First-principles data

According to r2SCAN meta-GGA, SnGa₂Te in I4̄2d, no. 122 has a conventional cell volume (16 atoms) of 479.0 Å³.
According to PET-OMat-S (machine-learned potential), Bi₄Nb₄Cd₃Mg in Amm2, no. 38 has a cell volume V of 570.6 Å³ and a number of formula units Z of 2.
According to DFT-LDA, Sr2FeI6 in Fm-3m has a cell volume V of 1138 Å³ and a number of formula units Z of 4.
According to HSE06 hybrid DFT, Cd₂Mg₂KSb₃ in R3̄m, no. 166 has a unit cell volume (hexagonal axes) of 742.7 Å³ and a number of formula units Z of 3.
At the GGA-PBE level, SrSi₂ in P3̄m1, no. 164 shows a volume of the conventional unit cell of 71.05 Å³ and a number of formula units Z of 1.
At the PET-OMat-S (machine-learned potential) level, GaCu₃Zr₂ in Fmmm, no. 69 shows a conventional cell volume of 766.1 Å³ and a number of atoms in the cell of 48.
According to PET-OMat-S (machine-learned potential), Au3InSb2 in Cmcm has a unit cell volume (Z = 4) of 577.3 Å³ and a volume per atom of 24.06 Å³.
According to HSE06 hybrid DFT, alpha-Na₂B₄O₇ in P1̄, no. 2 has a cell volume V (52 atoms) of 598.0 Å³.
At the PET-MAD-S 1.6 (machine-learned potential) level, Mg₃ZnSeTe₂S in Pm, no. 6 shows a cell volume V (8 atoms) of 221.0 Å³ and a volume per atom of 27.62 Å³.
At the N12 level, Ti₂ZrHfMg₄O₁₂ in R3, no. 146 shows a unit cell volume (hexagonal axes, 60 atoms) of 631.4 Å³.
According to GGA-PBE, Ga₂GeTe in I4̄2d, no. 122 has a unit cell volume of 443.4 Å³ and a number of atoms in the cell of 16.
According to BLYP, CaC2-type LuC₂ has a volume of the unit cell of 80.82 Å³ and a number of atoms in the cell of 6.
At the r2SCAN+rVV10 level, Ho2S3 in R-3c shows a cell volume (hexagonal axes) of 738.6 Å³ and a number of formula units Z of 6.
According to r2SCAN meta-GGA, Zn₇Cu in Fm3̄m, no. 225 has a volume of the unit cell (Z = 4) of 439.6 Å³.
At the r2SCAN meta-GGA level, Al₄BAs₃Sb₂ in Cm, no. 8 shows a unit cell volume (20 atoms) of 463.2 Å³ and a volume per atom of 23.16 Å³.
At the GGA-PBEsol level, BiTi₃ in P6₃/mmc, no. 194 shows a unit-cell volume (Z = 2) of 144.2 Å³.
At the r2SCAN meta-GGA level, HfSrSb₂Te₂ in P4mm, no. 99 shows a unit cell volume of 171.7 Å³ and a number of atoms in the cell of 6.
According to r2SCAN meta-GGA, Hg₄Zr₆Sc₃B₁₆ in P3̄m1, no. 164 has a cell volume V of 356.4 Å³ and a number of formula units Z of 1.
At the DFT-LDA level, CdAg₂Mg in Fm3̄m, no. 225 shows a cell volume of 273.0 Å³ and a number of formula units Z of 4.
According to mBEEF, Al₂Pd₂FeMnTi₂ in P4̄m2, no. 115 has a volume of the unit cell of 108.4 Å³ and a number of atoms in the cell of 8.
At the PET-OMat-S (machine-learned potential) level, In₄ZnMg₃As₄Se₄ in R3m, no. 160 shows a conventional cell volume (hexagonal axes) of 1350 Å³, a number of formula units Z of 3 and a volume per atom of 28.12 Å³.
At the r2SCAN meta-GGA level, Rh₂O₃(II) shows a unit cell volume of 203.0 Å³ and a number of atoms in the cell of 20.
According to r2SCAN-L, ZnCoFeV in F4̄3m, no. 216 has a cell volume of 182.8 Å³, a number of formula units Z of 4 and a volume per atom of 11.43 Å³.
At the GGA-PBEsol level, Sr₂N in R3̄m, no. 166 shows a unit-cell volume (hexagonal axes, Z = 3) of 257.1 Å³.